Simulation summary

MnTe (F-43m, No. 216) | LDA (remark: not the ground state) | cell volume V: 220.4 Å³ | number of formula units Z: 4
Sc2Au (Pnma) | PBEsol | cell volume V (Z = 4): 248.0 Å³